| crystal | space group | case | method | remark | result |
|---|---|---|---|---|---|
| SrNiS2 | P4/nmm | - | DFT (r2SCAN) | - | Bader partial charge averaged over Sr sites 1.56 e; Bader partial charge averaged over Ni sites 0.58 e; Bader partial charge averaged over S sites -1.07 e |
| Ac2SnO | P4/nmm | - | r²SCAN+rVV10 | - | enthalpy of formation -2.0 eV per atom |
| SrS2 | I4/mcm | P on S's site | r²SCAN with HSE06 band edges | further charges may be stable | emission FWHM at 300 K for electron capture in charge state 0 0.42 eV |
| TiAgInSn | Pmmm | - | r²SCAN+SOC | - | density of states N(E) averaged over approximately EF ± 0.2 eV 0.458 states/eV per atom; average band velocity magnitude at EF 4.766 10⁵ m/s |